Calculated properties

cubic VNpF6 (Fm-3m) by r2SCAN+U → principal EFG component V_zz at the Np site 0.00 ×10²¹ V/m², principal EFG component V_zz at the V site 0.00 ×10²¹ V/m², principal EFG component V_zz at the F site 6.92 ×10²¹ V/m², quadrupole asymmetry parameter for fluorine 0.00
hexagonal TlPdY (P-62m) by r2SCAN → principal EFG component V_zz at the Y site 2.28 ×10²¹ V/m², quadrupole asymmetry parameter for yttrium 0.19, principal EFG component V_zz at the Tl site -18.9 ×10²¹ V/m², quadrupole asymmetry parameter for thallium 0.33
orthorhombic Sn3CoY (Cmmm) by r2SCAN → principal EFG component V_zz at the Y site 1.96 ×10²¹ V/m², quadrupole asymmetry parameter for yttrium 0.53, principal EFG component V_zz at the Co site -2.33 ×10²¹ V/m², quadrupole asymmetry parameter for cobalt 0.01, unsigned quadrupole coupling constant (QCC) of Co 23.7 MHz, maximum cobalt nuclear quadrupole resonance (NQR) frequency 5.08 MHz
rhombohedral Cu2TeCl6 (R-3) by r2SCAN+rVV10 → principal EFG component V_zz at the Cu site 8.24 ×10²¹ V/m², quadrupole asymmetry parameter for copper 0.00, unsigned quadrupole coupling constant (QCC) of Cu 43.8 MHz, maximum copper nuclear quadrupole resonance (NQR) frequency 21.9 MHz, principal EFG component V_zz at the Te site -2.74 ×10²¹ V/m², quadrupole asymmetry parameter for tellurium 0.00
orthorhombic GaFrO2 (Ima2) by r2SCAN → principal EFG component V_zz at the Fr site 1.54 ×10²¹ V/m², quadrupole asymmetry parameter for francium 0.90, principal EFG component V_zz at the Ga site -0.30 ×10²¹ V/m², quadrupole asymmetry parameter for gallium 0.10, unsigned quadrupole coupling constant (QCC) of Ga 1.25 MHz, maximum gallium nuclear quadrupole resonance (NQR) frequency 0.626 MHz
monoclinic SrP2O6 (P21/c) by r2SCAN → principal EFG component V_zz at the Sr site -5.60 ×10²¹ V/m², quadrupole asymmetry parameter for strontium 0.84, unsigned quadrupole coupling constant (QCC) of Sr 41.3 MHz, maximum strontium nuclear quadrupole resonance (NQR) frequency 6.47 MHz
orthorhombic Ga2NiY (Cmcm) by r2SCAN → principal EFG component V_zz at the Y site -5.20 ×10²¹ V/m², quadrupole asymmetry parameter for yttrium 0.92, principal EFG component V_zz at the Ni site 3.26 ×10²¹ V/m², quadrupole asymmetry parameter for nickel 0.67, unsigned quadrupole coupling constant (QCC) of Ni 12.8 MHz, maximum nickel nuclear quadrupole resonance (NQR) frequency 6.85 MHz
CsNa2Be6(BO3)5 (C2) by r2SCAN → principal EFG component V_zz at the Cs site -6.18 ×10²¹ V/m², quadrupole asymmetry parameter for cesium 0.64, unsigned quadrupole coupling constant (QCC) of Cs 0.512 MHz, maximum cesium nuclear quadrupole resonance (NQR) frequency 0.105 MHz, principal EFG component V_zz at the Na site -0.75 ×10²¹ V/m², quadrupole asymmetry parameter for sodium 0.76